HSE06+D3 run on C₆H₈N₁₀O₁₀ (space group No. 2), +1% isotropic strain within the (001) plane finished: longest H–X distance (X = first-shell neighbor) = 1.029 angstrom, out-of-plane strain ε_⊥ for the (001) orientation = -1.458 %
rVV10 run on C₄₈H₂₀Cl₄ (space group No. 2) finished: longest H–X distance (X = first-shell neighbor) = 1.091 angstrom